Dilute-limit Ru incorporation in Ga<sub>2</sub>Zr<sub>6</sub>C in P2<sub>1</sub>/c, No. 14 was studied in r²SCAN, where its solution enthalpy ΔH<sub>sol</sub> of ruthenium equals -0.98 eV, its dissolution energy of ruthenium at saturation equals 0.46 eV and its relaxation volume of the Ru solute equals -1.1 Å^3.